First-principles data

TaCoPd2 in Amm2, #38
functional: r2SCAN with spin–orbit coupling
orbital moments (spins along a, Co): 0.070 μB

Rb2C3O3N3H in Cmcm, #63
functional: r2SCAN
mean Bader charge (Rb): 0.89 e
mean Bader charge (C): 1.88 e
mean Bader charge (O): -1.32 e
mean Bader charge (N): -1.32 e
mean Bader charge (H): 0.51 e

MgHgSb2 in P21/c, (010) surface
functional: r2SCAN
surface energy: 0.34 J/m2

C2H6KNO4S2 in P21/c
functional: r2SCAN+rVV10
electron density of states mass: 0.66 m_e
effective density of conduction states at 300 K: 1.3e+19 per cm³
distance to the next conduction band: 0.43 eV
hole mass: 19 m_e
hole density of states mass: 17 m_e
effective density of valence states at 300 K: 1.7e+21 per cm³

V2Ni2PtPd in Pmm2, #25, under biaxial strain of -1% in the (100) plane
functional: CHGNet 0.3.0 (machine-learned potential)
energy relative to the unstrained cell: 1.606 meV/atom
mean in-plane stress, positive in tension: -1.881 GPa

ordered GaP0.75As0.25 in Pmm2, #25
functional: GFN1-xTB (tight binding)
lowest optical phonon at the zone centre (negative if imaginary): 69.06 cm⁻¹

VNi3Se4 in P-43m, #215, neutral Se vacancy, 32-atom host supercell, chemical potentials taken from the elemental phases
functional: MACE-MPA-0 (machine-learned potential)
formation energy: 2.88 eV

Ga2Al5P4Bi3 in R3m, #160
functional: HSE06
calculated band gap: 0.00 eV

film of La10Si8O3(10-10) on tantalum hemicarbide (01-11)
functional: r2SCAN+rVV10
work of separation: 2.49 J/m²
shortest distance across: 2.21 Å
contact potential: -1.56 eV

AgPbSeF in P4/nmm
functional: r2SCAN shifted to the HSE06 gap
refractive index at long wavelengths: 2.85
electronic permittivity: 8.15
refractive index at 589 nm: 3.41
birefringence at long wavelengths: 0.274
birefringence at 589 nm: 0.693
onset of direct absorption at 1 per μm: 2.38 eV

diamond cubic Si in Fd-3m, Pd on Si's site next to interstitial H
functional: r2SCAN
binding energy (positive if they attract) (Pd_Si(0) + H_i(+1) → Pd_Si–H_i(+1)): 1.21 eV
binding energy (positive if they attract) (Pd_Si(-1) + H_i(+1) → Pd_Si–H_i(0)): 1.58 eV
binding energy (positive if they attract) (Pd_Si(0) + H_i(-1) → Pd_Si–H_i(-1)): 1.44 eV

ZrTa(PO4)3 in R3c, #161
functional: r2SCAN
distance to the next valence band: 0.00 eV

CaHf3Zr2N6 in C2/m, #12
functional: r2SCAN
elastic constant (C44): 201 GPa
elastic constant (C55): 155 GPa
elastic constant (C66): 155 GPa
elastic constant (C15): 29.9 GPa
elastic constant (C25): -13.1 GPa
elastic constant (C35): 0.9 GPa

Hf4Os2Al3In3 in P-6m2, 1 + 1 superlattice
functional: r2SCAN
formation energy: -0.32 eV/atom

CaHf(AsO4)2 in I-4m2, #119
functional: r2SCAN
mean Bader basin volume (Ca): 10.3 Å³
mean Bader basin volume (Hf): 9.9 Å³
mean Bader basin volume (As): 7.6 Å³
mean Bader basin volume (O): 13.9 Å³

Y2ZrScP2 in Immm, #71, under biaxial strain of -1.6% in the (001) plane
functional: PET-OMAD-S (machine-learned potential)
lowest optical phonon at the zone centre (negative if imaginary): 129.1 cm⁻¹

YMgPtAu in F-43m, #216
functional: r2SCAN
volume: 19.6 Å³/atom

KFe(SO5)(SO4) in P21/m
functional: HSE06
calculated band gap: 2.77 eV

a-In–Ga–Zn–O (14.3 at.% In, 14.3 at.% Ga, 14.3 at.% Zn and 57.1 at.% O), interstitial gold, mean across sites
functional: HSE06
remark: this method failed its lab check; a learned potential made the glass
transition level above valence band (+3/+2): 1.55 eV
transition level below conduction band (+3/+2): 1.14 eV
transition level above valence band (+2/+1): 1.05 eV
transition level below conduction band (+2/+1): 1.64 eV
transition level above valence band (+3/+1): 1.30 eV
transition level below conduction band (+3/+1): 1.39 eV

C2H12N2O16S3U2 in P1, #1
functional: r2SCAN+rVV10
calculated least direct gap: 2.50 eV
calculated band gap with spin-orbit coupling: 2.24 eV

LiCa2NSe in P4/mmm
functional: r2SCAN
volume: 18.4 Å³/atom

Sc2HfRh9 in P4/mmm
functional: r2SCAN
reflectance (450 nm): 48 %
reflectance (550 nm): 69 %
reflectance (633 nm): 74 %
reflectance (650 nm): 75 %

silver sulfate in I-42m, #121
functional: r2SCAN
formation energy: -0.96 eV/atom
measured: Ag2SO4 (orthorhombic, Fddd): formation enthalpy -715 kJ/mol (298 K)

CaAuP in P63/mmc, #194, (10-12) surface plane, AuP termination above 2 Ca
functional: r2SCAN
work function: 3.35 eV

Nb5VSn2 in P-4m2, #115
functional: r2SCAN with spin–orbit coupling
orbital moments (spins along c, V): -0.033 μB
orbital moments (spins along a, V): -0.046 μB

SrCrMn2F8 in Cmmm, #65, (100) surface plane, slab thickness = 10.5 Å
functional: HSEsol
remark: not the ground state
surface electron affinity: 2.83 eV

ZnMnGa4S8 in P-4, #81, T/K = 300
functional: r2SCAN
frequency below which heat is carried (50%): 48 cm-1
frequency below which heat is carried (90%): 79 cm-1

Li2Sr2ZrS5 in C2/m, #12
functional: r2SCAN shifted to the HSE06 gap
refractive index at 589 nm (at 20° from a): 2.39
refractive index at 589 nm (along b): 2.59
refractive index at 589 nm (at 50° from c): 2.60

Na2InI3 in Immm, #71
functional: PBEsol
remark: doubtful: it relaxed to a cell whose proportions differ from the given one's by over 8%
volume: 35.5 Å³/atom

TlPb2LaSnSe4S in R3m, #160, gap: HSE06, wavelength: 365, period: 100, width: 30, height: 150
functional: an index that was given by hand
remark: with an index that was given by hand
wire-grid extinction ratio at 365 nm: 67.4 dB
wire-grid transmittance at 365 nm: 57 %
film's refractive index n at 365 nm: 4.06
film's extinction coefficient k at 365 nm: 2.47

Gd2CoGa8 in P4/mmm, #123
functional: r2SCAN
mean Bader basin volume (Gd): 16.9 Å³
mean Bader basin volume (Co): 14.1 Å³
mean Bader basin volume (Ga): 18.7 Å³

α-titanium silicon carbide, T/K = 600
functional: r2SCAN
remark: metallic, and in good metals electrons carry most of the heat; by r2SCAN, their part is 39 W/(m K) at 300 K; the lattice part leaves out scattering by electrons, so may be too high
lattice thermal conductivity (a): 9.8 W/(m K)
lattice thermal conductivity (b): 9.8 W/(m K)
lattice thermal conductivity (c): 7.2 W/(m K)